Simulation summary

At the LDA (VWN) level, SnSHCl [R3m] shows a density of states within about 0.2 eV of the Fermi level of 0.283 states/eV per atom and a mean Fermi velocity of 2.209 10⁵ m/s. According to r2SCAN shifted to the HSE06 gap+SOC, URbCsO<sub>4</sub> [I4mm] has a refractive index at 589 nm (across c) of 1.90 and a refractive index at 589 nm (along c) of 1.91. At the r2SCAN level, CuPbRbF<sub>6</sub> [Imma] shows a distance to the next valence band of its spin of 0.57 eV. According to r2SCAN+rVV10, MgC<sub>2</sub>S<sub>2</sub>O<sub>6</sub>F<sub>6</sub> (magnesium triflate) [R-3] has an electron effective mass of 1.00 m_e. At the PBEsol level, RuNiMo [P-6m2] shows a lowest optical phonon at the zone centre (negative if imaginary) of 93.91 cm⁻¹. According to r2SCAN+U, PuMgAgCl<sub>6</sub> [P-31c] has an energy above hull of 40 meV/atom and a density of 4.21 g/cm³. According to r2SCAN, Hf4Ru5Al [P4/mmm] has a unscreened plasma energy of free electrons of 4.19 eV, a least unscreened plasma energy over polarisations of 3.23 eV, a lowest plasmon of 15.94 eV, a sunlight absorbed by an opaque piece of 49 %, a daylight through a 10 nm film of 23 % and a width of hyperbolic range of 0.00 eV. According to r2SCAN shifted to the HSE06 gap, IrRb<sub>2</sub>Cl<sub>2</sub>F<sub>4</sub> [C2/m] has a refractive index at long wavelengths of 1.67, an electronic permittivity of 2.79, a refractive index at 589 nm of 1.72, a birefringence at long wavelengths of 0.132, a birefringence at 589 nm of 0.155 and an onset of direct absorption at 1 per μm of 2.29 eV. According to r2SCAN, Zn<sub>2</sub>BeS<sub>3</sub> [Imm2] (at 6 GPa) has a calculated smallest direct gap of 3.606 eV. At the vdW-DF3-opt1 level, Cd<sub>3</sub>N<sub>2</sub> (cadmium nitride) [P-3m1] shows a formation energy of 0.55 eV/atom. When Cd3N2 (anti-Tl2O3 type, Ia-3) is measured, the formation enthalpy is 162 kJ/mol. At the HSE06+SOC level, holes in SrSnS2 [Cm] shows a Seebeck coefficient at 300 K (doping 1e+18 per cm³) of 352 μV/K, a Seebeck coefficient at 300 K (doping 1e+19 per cm³) of 162 μV/K and a Seebeck coefficient at 300 K (doping 1e+20 per cm³) of 50 μV/K. According to r2SCAN+rVV10, Zn<sub>3</sub>Te<sub>2</sub>Se [Imm2] (temperature: 300) has a lattice thermal conductivity in its best direction at 300 K by the Boltzmann equation in r2SCAN of 12.20 W/(m K), a mean lattice thermal conductivity with one isotope of each element at 300 K by the Boltzmann equation in r2SCAN of 12.30 W/(m K), a share of the heat-carrying phonons' scattering that is by four-phonon collisions at 300 K by the Boltzmann equation in r2SCAN of 15.3 %, a free path beyond which half of the heat is carried at 300 K by the Boltzmann equation in r2SCAN of 149.9 nm, a lattice thermal conductivity along a at 300 K by the Boltzmann equation in r2SCAN of 12.20 W/(m K) and a lattice thermal conductivity along b at 300 K by the Boltzmann equation in r2SCAN of 11.44 W/(m K). At the r2SCAN level, PbSnCo [P4/nbm] (2/2 SL) shows a formation energy of 0.27 eV/atom. According to r2SCAN, Sn<sub>3</sub>ZnIr<sub>2</sub>Ba<sub>2</sub> [Cm] has a colour CIELAB (L*) of 70, a colour CIELAB (a*) of 3, a colour CIELAB (b*) of 1 and a colour CIELAB (C*) of 3. At the LDA level, TiGe2 [I4/mmm] shows a lowest optical phonon at the zone centre (negative if imaginary) of 137.4 cm⁻¹. At the PET-OMAD-S (machine-learned potential) level, VS (vanadium monosulfide) [Pnma] ([001]–[100] shear strain: +2.25%) shows an energy relative to the unstrained cell of 3.119 meV/atom and a shear stress of 3.424 GPa. At the r2SCAN level, LaYTeO6 [P-31c] shows a mean longitudinal polar phonon of 51 meV. At the r2SCAN level, CoLa<sub>2</sub>Ge [P2<sub>1</sub>/m] shows a quadrupole coupling size (Ge) of 8.43 MHz and a highest NQR line (Ge) of 1.40 MHz. At the vdW-DF3-opt2 level, α-diniobium carbide [Pnma] shows a formation energy of -0.55 eV/atom. Experimentally, Nb2C (β) has a formation enthalpy of -195 kJ/mol (298.15 K). According to r2SCAN, Al<sub>8</sub>La [I4/mmm] has a shear modulus of 24.6 GPa, a Young's modulus of 65.6 GPa, a Poisson ratio of 0.33, a density of 3.47 g/cm³, a hydrostatic bulk modulus of 65.4 GPa and a universal anisotropy index of 0.67. According to r2SCAN with HSE06 band edges, Se<sub>S</sub> in Mg<sub>5</sub>Se<sub>4</sub>S [Immm] (growth conditions giving the lowest defect formation energy) has a formation energy with Fermi level at valence band top (charge 0) of -0.06 eV. According to r2SCAN and r2SCAN+rVV10, MgCa<sub>2</sub>SbAs [Cmc2<sub>1</sub>] (remark: signs depend on the cell's orientation) has a Pockels coefficient (r33) of -1.28 pm/V, a Pockels coefficient (r42) of 0.69 pm/V, a Pockels coefficient (r51) of -0.58 pm/V, a Pockels coefficient (r23) of 0.51 pm/V and a Pockels coefficient (r13) of -0.17 pm/V. At the HSE06 level, C<sub>14</sub>H<sub>21</sub>NO<sub>2</sub>S [P1] shows a calculated least direct gap of 4.99 eV and a calculated band gap with spin-orbit coupling of 4.99 eV. At the r2SCAN level, PdIr<sub>2</sub>Ta [P4/mmm] shows a formation energy of -0.56 eV/atom. According to r2SCAN, Tm<sub>2</sub>CaS<sub>4</sub> [Pnma] has an electron Frohlich coupling of 1.49, an electron polaron binding of 59 meV, an electron polaron mass of 0.63 m_e, a hole Frohlich coupling of 2.06 and a hole polaron binding of 84 meV. At the r2SCAN level, xenotime-type scandium arsenate (temp. 600 K) shows a lattice thermal conductivity within one 100 nm grain (a) of 4.0 W/(m K), a lattice thermal conductivity within one 100 nm grain (b) of 4.0 W/(m K) and a lattice thermal conductivity within one 100 nm grain (c) of 4.9 W/(m K). At the r2SCAN+rVV10 level, the (10-10) surface of BaCa2Sb2 [P-3m1] (ending in half a plane of Ba over CaSb, from the bulk band edges) shows a surface electron affinity of 1.72 eV. According to r2SCAN, CoNb<sub>2</sub> [I4/mcm] has an absorption of a small sphere in water (400 to 700 nm) of 10 μm²/μm³ and an absorption of a small sphere in water (700 to 1350 nm) of 3.1 μm²/μm³. At the r2SCAN level, Pd5AlSi [P4/mmm] shows a resistivity at 300 K (a) of 12 μΩ cm and a resistivity at 300 K (c) of 11 μΩ cm. According to r2SCAN+rVV10 shifted to the HSE06 gap, Cd<sub>3</sub>HgTe<sub>4</sub> [I-42m] has a calculated onset above band gap of 0.03 eV, an onset of direct absorption at 10 per μm of 2.40 eV, a direct absorption at 589 nm of 7.2 per μm and an efficiency of an ideal solar cell 0.5 μm thick by direct absorption of 31.6 %. At the r2SCAN+rVV10 level, GeI<sub>2</sub> (germanium diiodide) [R-3m] shows an elastic constant (C11) of 43.3 GPa, an elastic constant (C12) of 12.5 GPa, an elastic constant (C13) of 8.4 GPa, an elastic constant (C33) of 24.3 GPa, an elastic constant (C44) of 5.9 GPa and an elastic constant (C14) of -0.4 GPa. At the HSE06 level, ScY<sub>2</sub>N<sub>3</sub> [P-3m1] shows a lattice thermal conductivity along a at 300 K by the Boltzmann equation in HSE06 of 12.74 W/(m K), a lattice thermal conductivity along b at 300 K by the Boltzmann equation in HSE06 of 12.74 W/(m K), a lattice thermal conductivity along c at 300 K by the Boltzmann equation in HSE06 of 11.97 W/(m K), a free path beyond which half of the heat is carried at 300 K by the Boltzmann equation in HSE06 of 22.2 nm, a mean lattice thermal conductivity with one isotope of each element at 300 K by the Boltzmann equation in HSE06 of 12.49 W/(m K) and a share of the heat-carrying phonons' scattering that is by four-phonon collisions at 300 K by the Boltzmann equation in HSE06 of 8.6 %.